ZnAlAsSe in R3m, Al vacancy (VAl), in the growth that favours it most / r²SCAN with HSE06 band edges / defect formation energy of the +3 charge state for E_F at the valence band edge: 1.60 eV / defect formation energy of the +2 charge state for E_F at the valence band edge: 2.39 eV / defect formation energy of the 0 charge state for E_F at the valence band edge: 3.43 eV / defect formation energy of the -1 charge state for E_F at the valence band edge: 4.25 eV / defect formation energy of the -2 charge state for E_F at the valence band edge: 5.27 eV / defect formation energy of the -3 charge state for E_F at the valence band edge: 7.11 eV
ThAg2P2 in P-3m1 / r²SCAN shifted to the HSE06 gap / n(E ⊥ c) at 589 nm: 5.54 / refractive index for 589 nm light polarised parallel to the c-axis: 5.91
WNi2Zn in P4/mmm / r2SCAN / free-carrier plasma energy without interband screening: 5.61 eV / smallest principal value of unscreened ħω_p: 4.58 eV / lowest plasmon frequency: 15.82 eV / quasi-static Q_LSPR (−ε_1/ε_2) at 633 nm: 0.25 / opaque-surface solar absorptance α_sol: 38 % / VLT (10 nm film): 24 %
Ge3O4 in P21/c, -0.75% uniaxial strain along [001] / rVV10 (remark: without LO-TO splitting) / maximum zone-center phonon frequency (no LO-TO splitting): 718 1/cm